First-principles data

r2SCAN gives YPd8P2 (C2/m) a DOS at EF of 0.40 per eV per atom.
r2SCAN gives tetragonal Ta2FePdSn2 intermetallic (#122) a clamped-ion dielectric permittivity ε(∞) of 21.1, an ionic part of the relative permittivity of 11.6, a n of 4.59, a birefringence δ of 0.009, a normal-incidence reflectivity from ε∞ of 0.412 and an αel of 23.2 Å³ per formula unit.
PBEsol gives orthorhombic NbMo6 intermetallic (#69) a ΘD (elastic) of 449.3 K.
PET-OMat-S (machine-learned potential) gives tetragonal Nb5WCr4 intermetallic (#123) a formation energy per atom of 0.06 eV per atom.
r2SCAN gives monoclinic PbPaVO5 (lead protactinium vanadium oxide) (#15) a conduction-band effective mass of 2.00 m_0.
vdW-DF2 gives InN (P-6m2) a min. optical phonon freq. at Γ (imag. as negative) of -64.10 cm^-1.
r2SCAN predicts that BiPtSbO6 (P-31c) (at 600 K) has a frequency ω at which the normalized cumulative κL of 100 nm grains reaches 50% of 66 cm^-1 and a frequency ω at which the normalized cumulative κL of 100 nm grains reaches 90% of 219 cm^-1.
PBEsol + spin-orbit coupling predicts that cubic BaPtP (barium platinum phosphide) (#198) has a temperature coefficient of resistivity at 300 K of 0.37 % per K, a 77 K resistivity of 25 micro-ohm cm, an electrical resistivity ρ at 300 K of a 8 nm wire oriented along the most favourable of the three axes of 220 micro-ohm cm, an electronic mean free path λ at T = 300 K weighted by contribution to the current of 3.8 nm, a Drude momentum relaxation time at 300 K of 13 fs and a Wiedemann–Franz electronic thermal conductivity at 300 K of 4.6 W/mK.
r2SCAN predicts that orthorhombic ZnNa2Si2O6 (#43) has an upper bound on the polarization switching barrier of 497 meV/atom, an upper bound on the ideal switching field of 113 MV/cm and an excess energy of the non-polar reference phase over the polar crystal of 497 meV/atom.
r2SCAN with HSE06 band edges gives Mg on Ga's site in La3Ga5SnO14 (P321) (site 3f at 0.76 0 0.5) (remark: By its imaginary polar vibration the perfect crystal would distort at 0 K, and these numbers are for the undistorted form) an unpaired-electron count n_unp at a net charge of +1 of 0.00, an unpaired-electron count n_unp at a net charge of 0 of 1 and an unpaired-electron count n_unp at a net charge of -1 of 0.00.
r2SCAN predicts that Rb3MnH6 (Fm-3m) has a H quadrupolar coupling constant CQ (absolute value) of 0.063 MHz and a frequency of the uppermost H NQR line of 0.048 MHz.
r2SCAN predicts that Sr6MgRu2O12 (C2/m) (at 300 K) has a median MFP of heat-carrying phonons of 30 nm, a median group velocity of heat-carrying phonons of 3.3 km/s and a median lifetime of the phonons responsible for heat conduction of 9.5 ps.
r2SCAN gives cubic K4Np3MoO12 (potassium neptunium molybdenum oxide) (#229) a magnetic moment per atom of 0.15 μ_B/atom.
r2SCAN gives SrMg3 (R-3m) an average net Bader charge per Sr atom of 1.22 e and an average net Bader charge per Mg atom of -0.41 e.
r2SCAN+rVV10 predicts that monoclinic Cs2TlInCl4 (cesium thallium indium chloride) (#10) has an average net Bader charge per Cs atom of 0.85 e, an average net Bader charge per Tl atom of 0.73 e, an average net Bader charge per In atom of 0.78 e and an average net Bader charge per Cl atom of -0.80 e.
r2SCAN predicts that BiGaTi2S6 (P21/m) has a shear modulus μ of 25.7 GPa, a Young's modulus of 64.3 GPa, a Poisson's ratio of 0.25, a crystallographic density Dx of 4.36 g cm⁻³, a bulk modulus of 42.3 GPa and an A^U of 0.74.
r2SCAN gives rhombohedral Ga2In2PAs3 (#160) (under 4 GPa) a min. optical phonon freq. at Γ (imag. as negative) of 37.80 cm^-1.
r2SCAN predicts that a (112)-oriented surface of tetragonal Ba2AgAu3Zn4 intermetallic (#115) (terminated by AuZn over Ba2AgAuZn2) has an outward displacement of the outermost Au atoms relative to the slab centre of -0.47 angstrom and an outward displacement of the outermost Zn atoms relative to the slab centre of -0.23 angstrom.
r2SCAN + spin-orbit coupling gives electrons in antiperovskite Mg3AsN (Pm-3m) a maximum power factor per unit relaxation time (PF/τ) at 300 K of 14 ×10¹⁰ W/(m K² s), a maximum power factor per unit relaxation time (PF/τ) at 600 K of 42 ×10¹⁰ W/(m K² s) and a maximum power factor per unit relaxation time (PF/τ) at 900 K of 79 ×10¹⁰ W/(m K² s).
r2SCAN+rVV10 shifted to the HSE06 gap gives orthorhombic NpBr3F (#46) a refractive index extrapolated to infinite wavelength of 2.04, a clamped-ion dielectric permittivity ε(∞) of 4.15, a refractive index n (λ = 589 nm) of 2.16, a zero-frequency electronic birefringence Δn(0) of 0.113, a 589 nm birefringence of 0.158 and an energy at which direct absorption first reaches 1 per micrometre of 2.53 eV.
r2SCAN with HSE06 band edges gives As_Ga in beta-Ga2O3 (atomic position 4i: 0.34, 0, 0.19) (remark: further charges may be stable) a ZPL position for hole capture by a center of charge 0 of 2.70 eV, a structural relaxation energy after a defect of charge 0 captures a hole of 1.08 eV, a mean phonon energy ħω for hole capture at q = 0 of 67 meV, a HR factor S, lower limit (h⁺ capture, charge state 0) of 16.1, a classical barrier ΔEb for non-radiative hole capture in the 0 charge state of 0.61 eV and a PL band maximum ħω_max for radiative capture of a VBM hole in charge state 0 of 1.63 eV.
r2SCAN gives NbMnAuSnSi (P21/m) a crystallographic density Dx of 9.12 g cm⁻³, an energy relative to competing phases of 187 meV/atom, a cohesive energy of 4.43 eV per atom and a total DOS at the Fermi energy of 0.45 per eV per atom.
r2SCAN gives triclinic Cu3Ni2Al3S8 (copper nickel aluminum sulfide) (#1) a bulk elastic modulus of 84 GPa.
r2SCAN predicts that CoRhSi (P4/nmm) has an average net Bader charge per Co atom of -0.01 e, an average net Bader charge per Rh atom of -0.56 e and an average net Bader charge per Si atom of 0.56 e.
r2SCAN predicts that cubic ZrTiTa2 intermetallic (#216) has a cell volume per atom of 19.1 A^3/atom.
r2SCAN predicts that rhombohedral Sc3Pt2 intermetallic (#148) has a formation energy per atom of -1.11 eV per atom.
Experimentally, SrO (NaCl structure, Fm-3m) has a smallest direct gap of 5.79 eV (2 K, at X). HSE06 predicts that hexagonal SrO (strontium oxide) (#194) has a calculated minimum direct band gap of 4.511 eV and a median optical transition energy E_med of 10.01 eV.
r2SCAN with HSE06 band edges predicts that Nd_Na in monoclinic Rb2NaAl6F21 (rubidium sodium aluminum fluoride) (#5) (remark: further charges may be stable; By its imaginary polar vibration the perfect crystal would distort at 0 K, and these numbers are for the undistorted form; 4f levels left out) has a (+2/+1) double donor level above the valence band of 7.80 eV and a (+2/+1) double donor level below the conduction band of 1.76 eV.
r2SCAN+rVV10 predicts that a CrB-type NiB(010)/cubic ZnTe(110) stack has a closest atomic contact across the interface of 2.36 angstrom and an interface dipole of 0.397 eV.
r2SCAN+rVV10 predicts that triclinic Pt2VS6 (platinum vanadium sulfide) (#2) (300 K) has a phonon thermal conductivity of 2.1 W/mK, a κL (isotopically pure) of 2.1 W/mK, a polycrystalline lattice thermal conductivity (100 nm grain size) of 1.6 W/mK, a thermal diffusivity due to phonons of 1.1 mm²/s, a volumetric heat capacity at constant volume of 1.88 MJ/(m³ K) and an anharmonic phonon linewidth as a percentage of phonon frequency (weighted by heat capacity) of 3.8.
diffusion Monte Carlo on cohesion (with LDA's fixed nodes, against r2SCAN) predicts that wurtzite BeSe has a DMC correction to the cohesive energy of -0.13 eV per atom.
r2SCAN + spin-orbit coupling predicts that holes in LaGeBO5 (P31) has a 300 K Seebeck coefficient when doped to 1e+18 carriers per cubic centimeter of 722 μV/K, a 300 K Seebeck coefficient when doped to 1e+19 carriers per cubic centimeter of 523 μV/K, a 300 K Seebeck coefficient when doped to 1e+20 carriers per cubic centimeter of 323 μV/K and a 300 K Seebeck coefficient when doped to 1e+21 carriers per cubic centimeter of 112 μV/K.